P4$_1$2$_1$2 SiO$_2$ (100)/P6$_3$/mmc LaSeF (10$\bar{1}$0) stack by r2SCAN+rVV10 => minimum interfacial distance 1.58 angstrom
Y2Cu2O5 (space group Pnma), at 600 K by r2SCAN => cutoff frequency for 50% of the phonon heat transport in 100 nm grains 60 cm⁻¹, cutoff frequency for 90% of the phonon heat transport in 100 nm grains 178 cm⁻¹
Fe$_4$TiZn (space group F$\bar{4}$3m, #216), +1.6% biaxial strain in the (110) plane, other dimensions held by mBEEF (remark: doubtful) => net magnetic moment μ 1.12 μB/atom
PdCuAg4 (space group C2/m) by r2SCAN => colour parameter L* 83, a* (CIELAB colour) 1, CIE b* 8, CIELAB chroma C* 9
C3H5N3O4 (space group Cc), at 6 GPa by mBEEF => computed band gap E$_g$ 3.54 eV
InP$_2$S$_6$Tl (space group P$\bar{1}$, #2) by r2SCAN+rVV10 shifted to the HSE06 gap => n$_∞$ 2.50, ε$_{inf}$ 6.27, refractive index at 589 nm 2.66, double refraction at long wavelengths 0.272, optical anisotropy Δn (589 nm) 0.330, Abbe number V$_d$ 12
Cr$_2$MnO$_8$Te (space group Cmmm, #65) by HSE06 => computed smallest direct gap 1.83 eV, computed band gap including spin-orbit coupling 1.49 eV
Mg2Pd4SnSb (space group R-3m) by r2SCAN => bulk modulus K 119 GPa
CdPd$_3$ (space group P6$_3$/mmc, #194) by r2SCAN => E$_f$ -0.28 eV atom⁻¹
Fe$_4$Ge$_2$Tm (space group Pnnm, #58) by r2SCAN (remark: 4f levels left out) => computed band gap E$_g$ 0.00 eV
Ir$_3$RhSi$_4$Y$_2$ (space group P$\bar{4}$m2, #115) by r2SCAN => colour parameter L* 75, a* (CIELAB colour) 2, CIE b* 5, CIELAB chroma C* 5
AlB$_4$Mo (space group Immm, #71) by PBEsol => cell length a 2.970 angstrom, length of lattice vector b 5.145 angstrom, unit cell dimension c 6.659 angstrom, D$_{calc}$ 5.425 g/cm³, average nearest-neighbor distance ⟨d$_{NN}$⟩ 1.915 angstrom